Simulation summary

TiSi3 in Imma / PET-MAD, harmonic, on a structure that the potential relaxed and DFT didn't / MLIP ratio of the top to the bottom of the first phonon gap (1 if gapless) 1 / MLIP zero-point energy E_ZPE 54.6 meV atom⁻¹ / vibrational contribution to the entropy at T = 298 K (ML potential) 82.4 J/(mol K)
MnNi2Cu in I4/mmm / DFT-r2SCAN / E_above_hull 74 meV atom⁻¹ / atomization energy per atom 4.21 eV/atom / total DOS at the Fermi energy 0.47 per eV per atom / bare Sommerfeld coefficient 4.40 mJ/(mol K²) / calculated density 8.56 g/cm3
Ba3PCl3 in Pm-3m / r2SCAN+rVV10, harmonic, at constant volume / molar heat capacity at constant volume at 298 K (harmonic, r²SCAN) 169.4 J/(mol K)
amorphous 45TiO2·36.7BaO·18.3Nb2O5 / r2SCAN+rVV10 (remark: a learned potential made the glass) / phonon entropy at 300 K 2.65 k_B per atom / E_ZPE 66.6 meV atom⁻¹
SmBe2ScS5 in Cm / PET-OMat, harmonic, at constant volume, on a structure that the potential relaxed and DFT didn't / MLIP harmonic C_V(298 K) 189.0 J/(mol K)
Sr3LaO4 in Pm-3m / a learned potential, harmonic, at constant volume, without any electrons' part, on a structure that the potential relaxed and DFT didn't / MLIP harmonic C_V(298 K) 178.4 J/(mol K)
Y5PSe5 in C2/m / r2SCAN+rVV10 / E_above_hull 0.0 meV atom⁻¹ / atomization energy per atom 5.68 eV/atom / total DOS at the Fermi energy 0.28 per eV per atom / bare Sommerfeld coefficient 7.4 mJ/(mol K²) / calculated density 5.19 g/cm3
arsenopyrite-type RuAsS / DFT-r2SCAN / constant-volume heat capacity at 50 K 7.2 J/(mol K) / constant-volume heat capacity at 100 K 29.4 J/(mol K) / constant-volume heat capacity at 200 K 55.8 J/(mol K) / constant-volume heat capacity at 298 K 65.1 J/(mol K) / constant-volume heat capacity at 600 K 72.3 J/(mol K) / constant-volume heat capacity at 1000 K 73.8 J/(mol K)
KFeTiSe3 in P2_1/m / DFT-r2SCAN / E_above_hull 18 meV atom⁻¹ / atomization energy per atom 4.09 eV/atom / total DOS at the Fermi energy 0.26 per eV per atom / bare Sommerfeld coefficient 3.72 mJ/(mol K²) / calculated density 4.38 g/cm3
W5MoN6 in P-6m2 / PBEsol+DMFT / Sommerfeld parameter γ 15.58 mJ/(mol K²)
La3Cu2Zn in Cmmm / DFT-r2SCAN / E_above_hull 38 meV atom⁻¹ / atomization energy per atom 3.69 eV/atom / total DOS at the Fermi energy 0.77 per eV per atom / bare Sommerfeld coefficient 10.86 mJ/(mol K²) / calculated density 6.76 g/cm3
LaScRh in P4/nmm / PBEsol+DMFT / Sommerfeld parameter γ 9.456 mJ/(mol K²)
Zr2RuHg in P4/mmm / PBEsol+DMFT / Sommerfeld parameter γ 7.268 mJ/(mol K²)
YPd2GaSi in P4/nmm / DFT-r2SCAN / E_above_hull 0.0 meV atom⁻¹ / atomization energy per atom 4.88 eV/atom / total DOS at the Fermi energy 0.51 per eV per atom / bare Sommerfeld coefficient 6.00 mJ/(mol K²) / calculated density 7.52 g/cm3
Ga2IrO5 in C2/m / PET-MAD, harmonic, on a structure that the potential relaxed and DFT didn't / MLIP ratio of the top to the bottom of the first phonon gap (1 if gapless) 1.02 / MLIP zero-point energy E_ZPE 73.6 meV atom⁻¹ / vibrational contribution to the entropy at T = 298 K (ML potential) 139.2 J/(mol K)
WMoAl2 in Pm / PBEsol+DMFT / Sommerfeld parameter γ 5.088 mJ/(mol K²)